Simulation summary

We ran r²SCAN+rVV10 on N in an interstitial position in Mg3Te2Se (space group Cc) and found that its binding energy of one added N atom is -2.75 eV, its volume that one added N atom takes up is 7.0 Å³ and its change of the cell's net moment with one N atom added is 1 μB.